1. rhombohedral ScBiTe₃ (R3m): Boltzmann equation in r²SCAN+rVV10 (remark: relaxed again to a volume 8% larger than its try's) wave-like tunneling fraction of the lattice thermal conductivity at room temperature from the Boltzmann transport equation with r2SCAN 2.13 %, κL anisotropy (max/min) at room temperature from the r²SCAN phonon BTE 3.11, κ_lat along the lowest-conductivity axis (T = 300 K, r2SCAN+rVV10) 0.97 W/m-K, mean fractional phonon linewidth ⟨Γ/ω⟩ at room temperature from vdW-corrected r²SCAN 1.8 %, direction-averaged lattice contribution to the thermal conductivity at room temperature from Boltzmann transport theory at the r2SCAN level 2.34 W/m-K
2. orthorhombic GaGd₃O₆ (Cmc2₁): Boltzmann equation in r²SCAN wave-like tunneling fraction of the lattice thermal conductivity at room temperature from the Boltzmann transport equation with r2SCAN 7.00 %, mean relative phonon linewidth at room temperature (BTE, r2SCAN) 2.00 %
3. Ti5Al2CN2 (R-3m): Boltzmann equation in r²SCAN wave-like tunneling fraction of the lattice thermal conductivity at room temperature from the Boltzmann transport equation with r2SCAN 0.83 %, mean relative phonon linewidth at room temperature (BTE, r2SCAN) 0.47 %
4. LaIrO3 (Pnma): Boltzmann equation in r²SCAN wave-like tunneling fraction of the lattice thermal conductivity at room temperature from the Boltzmann transport equation with r2SCAN 4.99 %, κL anisotropy (max/min) at room temperature from the r²SCAN phonon BTE 1.25, smallest principal value of the lattice thermal conductivity tensor at room temperature from the Boltzmann transport equation with r²SCAN 6.00 W/m-K, mean relative phonon linewidth at room temperature (BTE, r2SCAN) 2.26 %, κl,avg at room temperature (r²SCAN) 6.6 W/m-K